Simulation summary

We ran HSE06@PBE on MgSiO3 ilmenite and found that its computed minimum direct band gap is 8.083 eV. In experiments on MgSiO3 (enstatite, Pbca), the band gap is 8.8 eV (300 K, normal-incidence specular reflectance).
When SnHgP2Se6 (space group #4) is calculated with r2SCANh, the computed smallest direct band-gap energy E_g,dir is 2.28 eV and the density is 5.11 g/cm^3.